* chalcopyrite CuGaSe2, under uniaxial strain of +0.8% in the [100] direction: HSE06 (remark: without LO-TO splitting) highest zone-center phonon frequency 246 cm-1; vs experiment: unstrained CuGaSe2 (chalcopyrite, I-42d): highest zone-centre phonon = 273 cm⁻¹ (single crystal, E mode, Raman)
* CaNaO9P3 (P-1, #2): r2SCAN energy above hull 0.0 meV/atom, cohesive energy 5.39 eV/atom, density 2.86 g/cm³; vs experiment: density = 2.865 g/cm³ (triclinic, crystalline polyphosphate fibre)
* B2Cu3H3O15P3 (Cc, #9): r2SCAN elastic constant (C11) 247 GPa, elastic constant (C12) 91.5 GPa, elastic constant (C13) 63.9 GPa, elastic constant (C22) 150 GPa, elastic constant (C23) 55.8 GPa, elastic constant (C33) 159 GPa
* amorphous tantalum-oxygen (28.6 at.% Ta and 71.4 at.% O), point defect Si_O, site average: HSE06 (remark: this method missed its lab check; a learned potential made the glass) vertical level above valence band (charge -2 to -1) 3.25 eV, vertical level below conduction band (charge -2 to -1) 1.64 eV
* La-Pd-Au-Sn compound LaPdAuSn (P-3m1, #164): r2SCAN shear modulus 25.7 GPa, Young's modulus 70.2 GPa, Poisson ratio 0.37, density 10 g/cm³, hydrostatic bulk modulus 83.6 GPa, universal anisotropy index 0.80
* NiPdSn4 (P4/mmm): r2SCAN bulk modulus 92 GPa
* zirconium vanadium selenide ZrV2Se4 (Cm, #8), at T = 300 K: r2SCAN frequency below which heat is carried (50%) 54 cm-1, frequency below which heat is carried (90%) 120 cm-1
* largely disordered PdY electrode on a-HfSiO4, with 7 O/nm² at the interface: r2SCAN with HSE06 band edges (remark: a learned potential made the glass; doubtful) hole barrier 4.915 eV
* yttrium telluride Y2Te5 (Cmcm, #63): r2SCAN+rVV10 colour CIELAB (L*) 65, colour CIELAB (a*) 23, colour CIELAB (b*) 1, colour CIELAB (C*) 23
* scandium tin telluride Sc5SnTe5 (C2/m, #12), (100) surface plane, 6.1-Å-thick slab: SOGGA computed band gap 0.0 eV
* Sc2PdSi3 (Cm): r2SCAN formation energy -0.8 eV/atom
* indium gallium zinc oxide InGaZnO4 (P2/m, #10), Li_Zn–V_In complex, ordered alloy structure: PBE0 (remark: Li_Zn–v_In(-4) may not be converged; Li_Zn–v_In can rearrange into a lower defect) binding energy (positive if they attract) (Li_Zn(-1) + v_In(-3) → Li_Zn–v_In(-4)) -1.05 eV
* Cu-Au-Al compound CuAuAl (I4mm, #107): r2SCAN nearest neighbours (Cu–Al) 2.60 Å, nearest neighbours (Cu–Au) 2.69 Å
* layered perovskite BaIn2La2O7, point defect Mg_La: r2SCAN with HSE06 band edges (remark: further charges may be stable) zero phonon line (electron capture at charge 0) 3.43 eV, relaxation energy (electron capture at charge 0) 1.12 eV, mean phonon energy (electron capture at charge 0) 44 meV, lower bound on the Huang Rhys factor (electron capture at charge 0) 25.3, classical barrier to nonradiative capture (electron capture at charge 0) 1.20 eV, emission peak if radiative (electron capture at charge 0) 2.31 eV
* CuBSeS (I212121), 1 + 1 superlattice: rSCAN formation energy -0.3 eV/atom
* tantalum cobalt boride TaCoB2 (Pnma, #62), (010) surface plane, slab: large: r2SCAN adsorption energy of F by r2SCAN -1.95 eV